| Crystal | Symmetry | Theory | Product of resistivity and electron mean free path along the least favourable axis [×10⁻¹⁶ Ω m²] |
|---|---|---|---|
| CeEuB8 | Cmmm | r²SCAN | 60.2 |
| hexagonal TiTaCAs | P6$_{3}$mc | r²SCAN | 35.5 |